First-principles data

r²SCAN gives VCoNiSi3 (space group R3m) a conventional cell volume (hexagonal axes) of 233.2 Å³ and a number of atoms in the cell of 18.
r²SCAN gives Y4GaSe3 (space group Cmcm) a cell volume of 765.4 Å³, a number of formula units Z of 4 and a volume per atom of 23.92 Å³.
HSE predicts that rhombohedral Ce2TeH4 (space group R-3m, #166) has a volume of the unit cell (hexagonal axes) of 333.5 Å³ and a number of formula units Z of 3.
r2SCAN+U gives triclinic Fe2F5 (space group P-1, #2) a unit-cell volume (Z = 2) of 184.5 Å³.
r²SCAN gives orthorhombic In4GaAsP4 (space group Imm2, #44) a unit cell volume of 502.2 Å³ and a number of atoms in the cell of 20.
r²SCAN predicts that trigonal Pd9Pb2Ge (space group P-3m1, #164) has a unit cell volume of 195.1 Å³ and a number of formula units Z of 1.
GGA-PBE predicts that trigonal GeCSi2O8 (space group P3, #143) has a conventional cell volume (Z = 1) of 168.9 Å³.
EAM (force field) gives Cu3Au-type PdCu3 a unit cell volume of 50.67 Å³ and a number of atoms in the cell of 4.
DFT-LDA gives trigonal Nb2SSe2Te (space group P3m1, #156) a volume of the unit cell of 126.5 Å³, a number of atoms in the cell of 6 and a volume per atom of 21.08 Å³.
GGA-PBEsol predicts that rhombohedral RuPt2AgAl4 (space group R-3m, #166) has a volume of the conventional unit cell (hexagonal axes, 24 atoms) of 340.8 Å³.
r²SCAN predicts that rhombohedral BiMg2ScO6 (space group R3, #146) has a cell volume (hexagonal axes, Z = 3) of 345.6 Å³.
GGA-PBE predicts that α-ThSi2-type LaSi2 (space group I41/amd, #141) has a cell volume V of 261.3 Å³ and a number of atoms in the cell of 12.
PET-OMat-S (machine-learned potential) gives BeCu2S2 (space group I4/mmm) a unit-cell volume (10 atoms) of 145.2 Å³.
GGA-PBEsol gives hexagonal BaNiIn (space group P-6m2, #187) a unit-cell volume (3 atoms) of 82.00 Å³.
rigid-ion Morse (force field) gives cubic GdAlO3 a unit cell volume of 53.97 Å³ and a number of formula units Z of 1.
SevenNet-0 (machine-learned potential) gives GaAl5As6 (space group Pmm2) a cell volume of 282.6 Å³, a number of formula units Z of 1 and a volume per atom of 23.55 Å³.
PET-MAD-S 1.6 (machine-learned potential) gives rock-salt PbSe (space group Fm-3m) a unit cell volume of 236.8 Å³, a number of atoms in the cell of 8 and a volume per atom of 29.60 Å³.
r2SCAN+rVV10 predicts that trigonal CaMgCdBr6 (space group P312, #149) has a unit-cell volume of 263.1 Å³ and a number of atoms in the cell of 9.
RPBE+D3 gives GaSe (space group F-43m) a cell volume (8 atoms) of 234.4 Å³.
vdW-DF2 predicts that rhombohedral Hf2V2C3N (space group R-3m, #166) has a cell volume V (hexagonal axes, 24 atoms) of 269.3 Å³ and a volume per atom of 11.22 Å³.
r²SCAN gives monoclinic MgCd2ZnO4 (space group Pm, #6) a cell volume V (8 atoms) of 111.8 Å³.
r2SCAN-L gives cubic AlNbO4 (space group F-43m, #216) a cell volume V (24 atoms) of 567.3 Å³ and a volume per atom of 23.64 Å³.
r²SCAN gives HfZrTaNbSn2 (space group Aem2) a volume of the conventional unit cell (24 atoms) of 504.7 Å³ and a volume per atom of 21.03 Å³.
MACE-MPA-0 (machine-learned potential) predicts that LaBiAl2O6 (space group R32) has a conventional cell volume (hexagonal axes) of 336.4 Å³, a number of formula units Z of 3 and a volume per atom of 11.21 Å³.